We ran DFT (r2SCAN) on Y2AlSn in Amm2 and found that its unit cell volume is 211.0 Å³ and its number of atoms in the cell is 8.

When ordered LiTa₀.₅Nb₀.₅O₃ in R3 is calculated with PET-OMat-S (machine-learned potential), the unit cell volume (hexagonal axes) is 328.1 Å³ and the number of atoms in the cell is 30.

We ran r²SCAN+U on Tl₂NiRh₃F₁₂ in R3̄m and found that its unit cell volume (hexagonal axes, Z = 3) is 851.6 Å³.

We ran SevenNet-l3i5+D3(BJ) (machine-learned potential) on Rb₂LiRhBr₆ in P3̄m1 and found that its unit cell volume (10 atoms) is 288.7 Å³ and its volume per atom is 28.87 Å³.